r2SCAN predicts that ZnSnP2O7 in P-1 has a theoretical Eg^dir (with SOC) of 3.84 eV.
r2SCAN predicts that Na2CoS2 in Ibam has a me* along c of 4.0 m0, an effective mass of electrons along the crystallographic a axis of 4.6 m0 and an electron mass parallel to the b-axis of 32 m0.
HSE06 gives Au2S in Pn-3m a theoretical min. direct gap of 2.89 eV, a theoretical E_gap with SO coupling of 2.44 eV and a theoretical Eg^dir (with SOC) of 2.44 eV.
PBEsol predicts that CrRu2Ga2 in I4/mmm has a net spin moment of 0.40 μB per atom.
When Sc2Ge2O7 (C2/m) is measured, the refractive index is 1.847. HSE06+BSE gives thortveitite-type Sc2Ge2O7 in C2/m a binding energy of the lowest Q = 0 exciton of 0.968 eV, a first bright exciton energy EX of 5.466 eV, a strong optical absorption onset E_onset at 10 μm⁻¹ of 5.520 eV, a power reflection coefficient at 589 nm of 11.17 % and a refractive index n (λ = 589 nm) of 2.004.
PBEsol gives P at the Cu position in rhombohedral perovskite LaCuO3 (1/8 substitution) (remark: doubtful) a substitution energy E_sub of -5.89 eV.
r2SCAN predicts that La4Ir2S in C2/m has an electron occupation of the 3p subshell per sulfur atom of 4.7 and a centre of gravity of the occupied S 3p states with respect to the Fermi energy of -4.02 eV.
r2SCAN+rVV10 gives RbAuI2Br2 in P21/c a principal EFG component Vzz at the Rb site of 2.29 ×10²¹ V/m², a (Vxx − Vyy)/Vzz at the Rb site of 0.69, an absolute value of the nuclear quadrupole coupling constant of rubidium of 7.40 MHz, a highest-frequency Rb NQR line of 3.98 MHz, a principal EFG component Vzz at the I site of 83.0 ×10²¹ V/m² and a (Vxx − Vyy)/Vzz at the I site of 0.12.
r2SCAN predicts that Mn2Rh3O7(OH) in Cm has a net magnetization μ₀M with unconstrained spin directions of 0.00 T and an energy of the FM state above the lowest magnetic order (collinear or noncollinear) of 171 meV per magnetic atom.
PET-OMat-S (machine-learned potential) predicts that TiRh4Zn2Ge in P4/mmm has an elastic modulus C44 of 80.31 GPa, a ν_VRH of 0.336, an aggregate compressional wave velocity VP of 5.314 km s⁻¹, a polycrystalline transverse sound velocity of 2.639 km s⁻¹ and an elastic Debye temperature θD of 365.8 K.
r2SCAN predicts that Gd6IrO12 in R-3 (at 300 K) has a frequency at which the normalised accumulated lattice thermal conductivity reaches 50% of 52 cm⁻¹ and a frequency at which the normalised accumulated lattice thermal conductivity reaches 90% of 125 cm⁻¹.
r2SCAN gives the (101) face of LuZn2 in Imma (terminated by Lu over Lu) an electron work function of 3.05 eV.
r2SCAN+rVV10 predicts that S in Cc has a theoretical min. direct gap of 2.47 eV.
r2SCAN+U+rVV10 gives Cr2VI6 in C2/m an in-plane electron mass of 1.3 m0, a me* (DOS) of 2.8 m0, an effective DOS Nc (T = 300 K) of 1.2e+20 cm⁻³, an energy difference from the first conduction band to the next with the same spin of 0.00 eV, a separation between the spin-up and spin-down conduction band minima of 1.79 eV and a mh of 1.2 m0.
r2SCAN gives La3SbO3 in C2/m (300 K) a frequency at which the normalised accumulated lattice thermal conductivity reaches 50% of 46 cm⁻¹ and a frequency at which the normalised accumulated lattice thermal conductivity reaches 90% of 120 cm⁻¹.
HSE06 + spin-orbit coupling gives Ga2SbP in I-42d a thermoelectric power of the undoped crystal parallel to the a axis at 900 K of -426 μV/K and an intrinsic Scc(900 K) of -234 μV/K.